Calculated properties

Ni2BeP2 (nickel beryllium phosphide) in P-4m2 by r2SCAN -> conventional cell volume 60.00 Å³, number of formula units Z 1
RbSn2AsBr2 in P-6m2 by PBE -> unit cell volume (6 atoms) 199.6 Å³, volume per atom 33.27 Å³
InSH in Pm by r²SCAN+D3(BJ) -> volume of the conventional unit cell 132.9 Å³, number of formula units Z 2
BaNi2PAs in P4mm by PBE -> unit cell volume 97.34 Å³, number of formula units Z 1
W2HfSi2C5 in P3m1 by PBEsol -> unit cell volume (10 atoms) 123.0 Å³
Zr3AlS (zirconium aluminum sulfide) in Cmcm by PBEsol -> volume of the conventional unit cell 391.7 Å³, number of atoms in the cell 20
La3VC3 (lanthanum vanadium carbide) in Cmcm by r2SCAN -> unit-cell volume (28 atoms) 542.4 Å³, volume per atom 19.37 Å³
Sn3GeRuP4 in P1 by HSE06 -> cell volume V 187.3 Å³, number of atoms in the cell 9